With r2SCAN+rVV10 with HSE06 band edges, we obtain for a film of WP2(010) (Cmc21) on ZrS3(001) (P21/m) (remark: this method failed a lab check: a barrier's change between two metals on one substrate) an electron barrier of 0.37 eV and a hole barrier of 1.60 eV.
Calculations on a film of Ru(0001) (P63/mmc) on MgO2H2(0001) (P-3m1) with r2SCAN+rVV10 with HSE06 band edges (remark: this method failed a lab check: a barrier's change between two metals on one substrate) yield an electron barrier of 4.88 eV and a hole barrier of 1.66 eV.
With r2SCAN+rVV10 with HSE06 band edges, we obtain for a film of Ti2GaN(0001) (P63/mmc) on CaNb2O4(010) (Pbcm) (remark: this method failed a lab check: a barrier's change between two metals on one substrate) an electron barrier of 2.07 eV and a hole barrier of 0.02 eV.
Calculations on LaSi on AlGaAs2(110) with r2SCAN with HSE06 band edges (remark: this method failed a lab check: a barrier's change between two contacts on one III–V crystal; this method failed a lab check: a barrier's change between two nitrides or other such compounds on Si or Ge) yield an electron barrier of 0.96 eV and a hole barrier of 0.78 eV.
With r2SCAN with HSE06 band edges, we obtain for RhSb on 3C-SiC(001) (remark: this method failed its lab check) an electron barrier of 0.73 eV and a hole barrier of 1.50 eV.
With r2SCAN+rVV10 with HSE06 band edges, we obtain for a film of NiB(010) (Cmcm) on BaZrO3(100) (Pm-3m) (remark: this method failed a lab check: a barrier's change between two metals on one substrate) an electron barrier of 1.30 eV and a hole barrier of 3.38 eV.
Calculations on a film of Pa(110) (I4/mmm) on SrN6(001) (Fddd) with r2SCAN+rVV10 with HSE06 band edges (remark: this method failed a lab check: a barrier's change between two metals on one substrate) yield an electron barrier of 1.03 eV and a hole barrier of 3.88 eV.
With r2SCAN+rVV10 with HSE06 band edges, we obtain for Ir(111) on a Ga2O3(010) (β-gallia type) substrate an electron barrier of 1.39 eV. In the lab, Ir on Ga2O3 (β) shows a Schottky barrier for electrons of 1.29 eV (n-type, e-beam evaporated contact, ideality factor 1.45, I-V).
With r2SCAN with HSE06 band edges, we obtain for GaP(001) with a W overlayer (remark: this method failed a lab check: a barrier's change between two contacts on one III–V crystal; this method failed a lab check: a barrier's change between two nitrides or other such compounds on Si or Ge) an electron barrier of 1.04 eV and a hole barrier of 1.19 eV.
Calculations on Si(001) with a NiAl overlayer with r2SCAN with HSE06 band edges (remark: this method failed a lab check: a barrier's change between two nitrides or other such compounds on Si or Ge) yield an electron barrier of 0.475 eV and a hole barrier of 0.644 eV.
Calculations on a film of CoSn(10-10) (P6/mmm) on ZnGeN2(120) (Pna21) with r2SCAN+rVV10 with HSE06 band edges (remark: this method failed a lab check: a barrier's change between two metals on one substrate) yield an electron barrier of 1.42 eV and a hole barrier of 1.84 eV.
Calculations on a film of MnIr(112) (P4/mmm) on GaP(110) (F-43m) with r2SCAN+rVV10 with HSE06 band edges (remark: this method failed a lab check: a barrier's change between two metals on one substrate) yield an electron barrier of 1.38 eV and a hole barrier of 0.832 eV.
With r2SCAN with HSE06 band edges, we obtain for ZrNi2Ga on β-Ga2O3(001) (remark: this method failed its lab check) an electron barrier of 0.10 eV and a hole barrier of 4.09 eV.
Calculations on a film of Co2B(101) (I4/mcm) on Si(110) (Fd-3m) with r2SCAN+rVV10 with HSE06 band edges (remark: this method failed a lab check: a barrier's change between two metals on one substrate) yield an electron barrier of 0.65 eV and a hole barrier of 0.47 eV.
Calculations on GaN(10-10) with an Y overlayer with r2SCAN with HSE06 band edges (remark: this method failed its lab check) yield an electron barrier of 0.44 eV and a hole barrier of 2.71 eV.
With r2SCAN+rVV10 with HSE06 band edges, we obtain for In(101) on MgWO4(010) (wolframite structure) an electron barrier of 0.664 eV.
Calculations on CdZnTe2(110) with a NbO overlayer with r2SCAN with HSE06 band edges (remark: this method failed its lab check) yield an electron barrier of 0.52 eV and a hole barrier of 0.96 eV.
Calculations on a film of Hf3AlN(001) (Cmcm) on CdCl2(0001) (R-3m) with r2SCAN+rVV10 with HSE06 band edges (remark: this method failed a lab check: a barrier's change between two metals on one substrate) yield an electron barrier of 0.70 eV and a hole barrier of 4.16 eV.
Calculations on a film of WSi2(110) (I4/mmm) on K2HgO2(001) (I4/mmm) with r2SCAN+rVV10 with HSE06 band edges (remark: this method failed a lab check: a barrier's change between two metals on one substrate) yield an electron barrier of 2.32 eV and a hole barrier of 0.96 eV.
With r2SCAN+rVV10 with HSE06 band edges, we obtain for a film of Ti3Se4(10-10) (P63/m) on Ga2AsP(100) (P-4m2) [zincblende (110)] (remark: this method failed a lab check: a barrier's change between two metals on one substrate) an electron barrier of 0.97 eV and a hole barrier of 0.79 eV.
With r2SCAN with HSE06 band edges, we obtain for GaAs(001) with a Ca5Au3 overlayer (remark: this method failed its lab check) an electron barrier of 0.38 eV and a hole barrier of 0.85 eV.
With r2SCAN with hybrid band edges, we obtain for a-Ga0.6Ge0.4O1.7/4H-SiC (remark: a learned potential made the glass; this method failed a lab check: barrier for electrons) an electron barrier of -0.692 eV.
Calculations on Mo2B on AlGaN2(000-1) with r2SCAN with HSE06 band edges (remark: this method failed its lab check) yield an electron barrier of 1.34 eV and a hole barrier of 2.85 eV.
Calculations on Zr3In on AlN(0001) with r2SCAN with HSE06 band edges (remark: this method failed its lab check) yield an electron barrier of 2.68 eV and a hole barrier of 2.92 eV.
Calculations on the As(0001)/single-layer GaTe contact with r2SCAN+rVV10 with HSE06 band edges (remark: this method failed a lab check: a barrier's change between two contacts, against spectra) yield an electron barrier of 0.677 eV and a hole barrier of 1.445 eV.
With r2SCAN with HSE06 band edges, we obtain for Ge(111) with an Al overlayer an electron barrier of 0.551 eV and a hole barrier of 0.102 eV. Experiment gives Al on Ge a Schottky barrier for electrons of 0.48 eV (300 K, n-type; average where reported values spread) and a Schottky barrier for holes of 0.18 eV (interface Fermi level relative to valence band maximum).
With r2SCAN+rVV10 with HSE06 band edges, we obtain for P63/mmc Co(0001) on F-43m GaP(111)B (remark: this method failed a lab check: a barrier's change between two metals on one substrate) an electron barrier of 1.27 eV and a hole barrier of 0.945 eV.
Calculations on diamond(110) with an YPt2 overlayer with r2SCAN with HSE06 band edges (remark: this method failed its lab check) yield an electron barrier of 4.09 eV and a hole barrier of 1.21 eV.
With r2SCAN with HSE06 band edges, we obtain for Ge(001) with an α-FeSi2 overlayer an electron barrier of 0.56 eV and a hole barrier of 0.09 eV.
Calculations on a film of Al(111) (Fm-3m) on RbYS2(10-14) (R-3m) with r2SCAN+rVV10 with HSE06 band edges (remark: this method failed a lab check: a barrier's change between two metals on one substrate) yield an electron barrier of 0.836 eV and a hole barrier of 2.39 eV.
Calculations on YSi on BeTe(001) with r2SCAN with HSE06 band edges (remark: this method failed a lab check: a barrier's change between two contacts on one III–V crystal; this method failed a lab check: a barrier's change between two nitrides or other such compounds on Si or Ge) yield an electron barrier of 1.26 eV and a hole barrier of 1.15 eV.
Calculations on S in place of As at the interface of Pd(001) on GaAs(001) (1.56×10¹⁴ per cm²) with HSE (remark: an idealized interface; the same calculation in r2SCAN failed its lab check on Si and Ge) yield an electron barrier of 0.54 eV and a hole barrier of 0.81 eV.